Computed values

Calculations on orthorhombic Ca₅N₅V in Pbcm with DFT-r2SCAN yield a frequency of the strongest IR mode of 678 1/cm, a maximum IR mode intensity of 2084 km/mol, a sum of IR intensities of 12249 km/mol and a highest longitudinal-optic (LO) polar mode frequency of 820 1/cm.